First-principles data

| Compound | Symmetry | Method | Remark | Result |
|---|---|---|---|---|
| Mn1 Rh2 Se4 | C2/m | DFT (PBEsol) | other calculations of this phase find no net moment | total spin moment 4.31 μB per formula unit |
| C3 Nb1 Zr2 | Pnma | r2SCAN meta-GGA | - | net moment 0.00 μB per formula unit |